DFT results

According to r²SCAN+rVV10, non-crystalline lead barium bismuth oxide (Ba/(Pb+Ba+Bi) = 0.4, Bi/(Pb+Ba+Bi) = 0.1) (remark: a learned potential made the glass; this method failed its lab check; its conductivities tend to be low) has a κAF at 300 K of 0.334 W/m-K and a thermal diffusivity α at 300 K of 0.207 mm²/s.